Calculated properties

We ran GGA-PBEsol on Ti5Cu3 (space group Im-3m) (remark: without LO-TO splitting) and found that its ω$_{max}$(Γ) is 237 cm-1.